r²SCAN run on YPtAg [P-1] finished: 4d-projected electron count per Y site in the occupied bands = 2.1, barycentre of the filled part of the Y 4d band referenced to the Fermi energy = -2.63 eV, 5d-projected electron count per Pt site in the occupied bands = 9.1, barycentre of the filled part of the Pt 5d band referenced to the Fermi energy = -3.11 eV, 4d-projected electron count per Ag site in the occupied bands = 9.8, barycentre of the filled part of the Ag 4d band referenced to the Fermi energy = -4.97 eV
r²SCAN run on Ti3Cr2C2N3 [I4mm], in the Zr3Cr2C2N3 lattice finished: mean nearest-neighbour distance = 2.139 Å, average Ti-site bond length (6 nearest neighbors) = 2.257 Å
r²SCAN run on Fe2Ni3Zn [P4/mmm] finished: Fe magnetic moment = 3.00 μ_B, Zn magnetic moment = -0.03 μ_B
r²SCAN+U run on Tl3Co(NO2)6 [Fm-3] finished: F_vib including zero-point energy at 50 K = 89 meV/atom, F_vib including zero-point energy at 100 K = 84 meV/atom, F_vib including zero-point energy at 200 K = 68 meV/atom, F_vib including zero-point energy at 298 K = 44 meV/atom, F_vib including zero-point energy at 600 K = -61 meV/atom, F_vib including zero-point energy at 1000 K = -251 meV/atom
HSE06 run on TlOsTaO6 [Cm] finished: calculated lowest direct bandgap = 0.97 eV
r²SCAN with HSE06 band edges run on Cu2SiSe3 [Cc], H interstitial defect finished: trap level Et − Ev (+/−) = 0.43 eV, trap depth Ec − Et (+/−) = 0.96 eV
r²SCAN+rVV10 run on bcc W (111)/SnS (100) finished: shortest nearest-neighbor distance across the interface = 2.44 Å, interfacial dipole energy = 0.37 eV
r²SCAN+rVV10 run on NaLiGe2N2 [P63/mmc] finished: calculated lowest direct bandgap = 2.14 eV
r²SCAN+U run on InCr(BO3)2 [R-3], 600 K finished: median phonon mean free path for heat conduction = 40 nm, median group velocity of heat-carrying phonons = 4.0 km s⁻¹, median heat-carrier lifetime = 8.1 ps
r²SCAN with HSE06 band edges run on Sr2GeO4 [Fddd], La on Sr's site, in the growth that favours it most finished: formation energy with the Fermi level at midgap = -0.48 eV
r²SCAN+U run on LiTl2Cr3F12 [C2] finished: average electron effective mass = 8.80 mₑ
r²SCAN + SOC run on V2CoNi5 [Pbam] finished: spin magnetisation = 0.16 T
r²SCAN run on Nb4InC2Se [P-6m2] finished: 4d-projected electron count per Nb site in the occupied bands = 4.1, barycentre of the filled part of the Nb 4d band referenced to the Fermi energy = -3.48 eV, 5s-projected electron count per In site in the occupied bands = 1.1, barycentre of the filled part of the In 5s band referenced to the Fermi energy = -5.88 eV, 5p-projected electron count per In site in the occupied bands = 2.1, barycentre of the filled part of the In 5p band referenced to the Fermi energy = -3.06 eV
r²SCAN run on Zr2BiP [P63/mmc] finished: Vzz at the Zr nucleus = -1.41 ×10²¹ V/m², zirconium electric field gradient (EFG) asymmetry parameter = 0.00, Zr quadrupolar coupling magnitude = 6.01 MHz, highest zero-field quadrupole resonance frequency of the Zr nuclei = 1.80 MHz, Vzz at the Bi nucleus = -16.2 ×10²¹ V/m², bismuth electric field gradient (EFG) asymmetry parameter = 0.00
HSE06 run on C7H14N2O4 [P-1] finished: calculated band gap = 6.0 eV
r²SCAN+rVV10 run on C11H11Br2N2Sb [P21/m] finished: mean net atomic charge of N from Bader analysis = -1.36 e, mean net atomic charge of H from Bader analysis = 0.09 e, mean net atomic charge of C from Bader analysis = 0.14 e, mean net atomic charge of Sb from Bader analysis = 1.45 e, mean net atomic charge of Br from Bader analysis = -0.65 e